| Formula | Symmetry | System | Theory | Result |
|---|---|---|---|---|
| CuAl3P2Se2 | P-4m2 | (114) surface, ending in CuAl3P2Se2 over CuAl3P2Se2, from the bulk band edges | HSE06 | VBM depth below vacuum 5.69 eV |
| ZnTiSb | No. 129 | - | r2SCAN | Vzz(Ti) 2.12 ×10²¹ V/m²; η of the EFG at Ti 0.00; absolute value of the nuclear quadrupole coupling constant of titanium 12.7 MHz; highest ν_NQR(Ti) 2.71 MHz; Vzz(Zn) -3.77 ×10²¹ V/m²; η of the EFG at Zn 0.00 |
| RbNaCaCl4 | Imma | - | r²SCAN+rVV10 | formation energy from the elements -2.41 eV per atom |
| Th2O2S | P-3m1 | - | r2SCAN | bulk modulus 127 GPa |